Q: What does DFT (r2SCAN) give for Ta$_2$WB$_6$ (#166)?
A: The unit cell volume (hexagonal axes, 27 atoms) is 243.6 Å³.

Task: estimate the MACE-MPA-0 (machine-learned potential) result for Hf$_3$Ir$_2$RhAl$_3$ (#189).
Answer: conventional cell volume 153.4 Å³, number of atoms in the cell 9 and volume per atom 17.05 Å³